DFT results

According to r²SCAN, InPdCoZr (space group F-43m, cubic) has a states at the Fermi level of 0.34 per eV per atom.
According to r2SCAN+rVV10, C7H10N2O5 (space group P21, monoclinic) has a hole mass (along a) of 3.0 m_e and a hole mass (along b) of 3.9 m_e.
At the r²SCAN level, CuAgSO4 (space group I-4, tetragonal) shows a distance to the next valence band of 0.93 eV.
At the HSE level, PtIn2 (space group Fm-3m) shows a Poisson's ratio (Hill average) of 0.361, a longitudinal speed of sound in a polycrystal of 3.721 km/s, a transverse speed of sound in a polycrystal of 1.736 km/s and an elastic Debye temperature of 208.0 K.